Compound	Space group	Case	Theory	Bulk modulus [GPa]
MgBiSbF8	Cm, monoclinic	-	PET-MAD-S 1.6+D3(BJ) (machine-learned potential)	59
Y2Zn2Cd	P4/mbm	on the lattice of Y2Zn2In	r2SCAN	66
Sc2InSi (scandium indium silicide)	P21/m, monoclinic	-	r2SCAN	82
Sc2CrSbO8	Cmmm, orthorhombic	-	r2SCAN+U	200